Calculated properties

Within r2SCAN, the (100) surface of orthorhombic HfCuGe (hafnium copper germanide) in No. 62 (terminated by half a plane of Hf over Cu) is found to have an electron work function of 3.65 eV.

The (11-1) surface of monoclinic Sr2ZrTaO6 (strontium zirconium tantalum oxide) in No. 12 (terminated by Sr2O2 over O) was studied in r2SCAN, where its electron work function equals 2.60 eV.

Within r2SCAN, the (110) surface of Mn5GeB2 in I4/mcm (ending in 2 Mn over Mn2Ge2) is found to have an electron work function of 4.35 eV.

The (001) surface of tetragonal intermetallic Rh2CrSn in No. 139 (terminated by 2 Rh over CrSn) was studied in r2SCAN, where its electron work function equals 4.57 eV.

The (0001) surface of Pt5Cu3Zn in P-3m1 was studied in r2SCAN, where its electron work function equals 5.48 eV.

The (0001) surface of hexagonal PSb3Zr5 in No. 193 (terminated by Zr2P over Zr3Sb3) was studied in r2SCAN, where its electron work function equals 3.09 eV.

The (100) surface of tetragonal intermetallic SrPd2Al2 in No. 139 was studied in PBEsol, where its electron work function equals 3.72 eV.

The (102) surface of orthorhombic CSiV3 in No. 62 (terminated by Si over V) was studied in r2SCAN, where its electron work function equals 4.39 eV.

Within r2SCAN, the (110) surface of tetragonal intermetallic TiNb2Mo3 in No. 123 (6.7 Å film) is found to have an electron work function of 4.66 eV.

The (110) surface of tetragonal Y5Al3C4 (yttrium aluminum carbide) in No. 127 (terminated by Al over C) was studied in r2SCAN, where its electron work function equals 3.63 eV.

Within r2SCAN, the (001) surface of tetragonal LaInO (lanthanum indium oxide) in No. 129 (terminated by In over In) is found to have an electron work function of 4.05 eV.

The (110) surface of cubic Nb6InSb (niobium indium antimonide) in No. 200 (terminated by half a plane of InSb over 2 Nb) was studied in r2SCAN, where its electron work function equals 4.06 eV.

The (0001) surface of hexagonal NiSb (terminated by Ni over Sb) was studied in r2SCAN, where its electron work function equals 4.41 eV.

The (010) surface of orthorhombic CoGeMn (5.6 Å film) was studied in HSEsol, where its electron work function equals 4.53 eV.

The (100) surface of tetragonal AsSc4Se3 in No. 139 was studied in r2SCAN, where its electron work function equals 3.05 eV.

The (010) surface of Y2Ni2Au in Cmmm (ending in Y over Ni) was studied in r2SCAN, where its electron work function equals 2.83 eV.